Calculated properties

Q: What does r2SCAN give for Fe3Mn [P6_3/mmc]?
A: The stiffness coefficient c11 is 210 GPa, the stiffness coefficient c12 is 141 GPa, the stiffness coefficient c13 is 68.3 GPa, the stiffness coefficient c33 is 297 GPa and the stiffness coefficient c44 is 50.7 GPa.

Q: What does r2SCAN give for Ga3Ru4Zr2 [C2/m]?
A: The stiffness coefficient c55 is 67.0 GPa, the stiffness coefficient c66 is 93.2 GPa, the stiffness coefficient c15 is 32.8 GPa and the stiffness coefficient c35 is -41.9 GPa.

Q: What does r2SCAN give for Nb4Pt5Sn5 [I-4]?
A: The stiffness coefficient c16 is -11.5 GPa.

Q: What does r2SCAN give for CaO5Se2 [Pbcn]?
A: The stiffness coefficient c44 is 15.2 GPa, the stiffness coefficient c55 is 40.7 GPa and the stiffness coefficient c66 is 19.2 GPa.

Task: estimate the r2SCAN+rVV10 result for 1T'-TaTe2 [C2/m].
Answer: stiffness coefficient c44 34.7 GPa, stiffness coefficient c55 21.3 GPa, stiffness coefficient c66 32.9 GPa, stiffness coefficient c15 3.0 GPa, stiffness coefficient c25 5.3 GPa and stiffness coefficient c35 26.5 GPa

Q: What does r2SCAN give for AgZn8 [C2/m]?
A: The stiffness coefficient c44 is 44.5 GPa, the stiffness coefficient c55 is 48.5 GPa, the stiffness coefficient c66 is 35.5 GPa, the stiffness coefficient c15 is 5.5 GPa, the stiffness coefficient c25 is -6.6 GPa and the stiffness coefficient c35 is -0.1 GPa.

Task: estimate the r2SCAN result for O6Sr3W [C2/m].
Answer: stiffness coefficient c44 64.6 GPa, stiffness coefficient c55 57.3 GPa, stiffness coefficient c66 11.8 GPa, stiffness coefficient c15 5.7 GPa, stiffness coefficient c25 -11.0 GPa and stiffness coefficient c35 -26.1 GPa

Task: estimate the r2SCAN result for Ag2CoV2S6 [C2/m].
Answer: stiffness coefficient c11 173 GPa, stiffness coefficient c12 34.6 GPa, stiffness coefficient c13 38.4 GPa, stiffness coefficient c22 129 GPa, stiffness coefficient c23 27.6 GPa and stiffness coefficient c33 104 GPa

Q: What does r2SCAN+rVV10 give for Ag2FeSe4Sn [Pmn2_1]?
A: The stiffness coefficient c44 is 11.3 GPa, the stiffness coefficient c55 is 9.8 GPa and the stiffness coefficient c66 is 9.0 GPa.

Task: estimate the r2SCAN result for CaCu2Ga5 [Immm].
Answer: stiffness coefficient c44 39.9 GPa, stiffness coefficient c55 32.0 GPa and stiffness coefficient c66 46.8 GPa

Q: What does r2SCAN give for AgIn2MgSr [Imm2]?
A: The stiffness coefficient c44 is 25.0 GPa, the stiffness coefficient c55 is 23.6 GPa and the stiffness coefficient c66 is 23.1 GPa.

Q: What does r2SCAN give for Pd3Bi [Pmmn]?
A: The stiffness coefficient c44 is 27.6 GPa, the stiffness coefficient c55 is 9.0 GPa and the stiffness coefficient c66 is 30.6 GPa.

Q: What does r2SCAN give for YCo2Zn4 [I4/mmm]?
A: The stiffness coefficient c11 is 193 GPa, the stiffness coefficient c12 is 86.1 GPa, the stiffness coefficient c13 is 49.1 GPa, the stiffness coefficient c33 is 258 GPa, the stiffness coefficient c44 is 44.9 GPa and the stiffness coefficient c66 is 72.3 GPa.

Q: What does r2SCAN give for Al3NiPtRhZr3 [P-6]?
A: The stiffness coefficient c11 is 238 GPa, the stiffness coefficient c12 is 92.2 GPa, the stiffness coefficient c13 is 145 GPa, the stiffness coefficient c33 is 181 GPa and the stiffness coefficient c44 is 94.9 GPa.

Q: What does r2SCAN give for CaO8S2Zn [C2/m]?
A: The stiffness coefficient c46 is 0.0 GPa.

Q: What does r2SCAN give for F7GeIn [P2_1]?
A: The stiffness coefficient c46 is 7.9 GPa.